{"formula": "N2 Sc1 Ti1", "sg": "R-3m, #166", "case": "double counting: following, bands: r2scan, kelvin: 600, wavelength: 633", "xc": "r2SCAN+DMFT at 600 K with no U on the anions", "paramagnetic gap from the DMFT optics calculation [eV]": 0.0, "reflectance at a wavelength of 633 nm from dynamical mean-field theory [%]": 35, "α_DMFT(λ = 633 nm) [per μm]": 27.7, "DMFT optical spectral weight below 0.5 eV relative to band theory [%]": 97, "fraction of incident solar energy absorbed by the flat metal surface in DMFT [%]": 45, "T_vis of a 10 nm film from DMFT [%]": 74}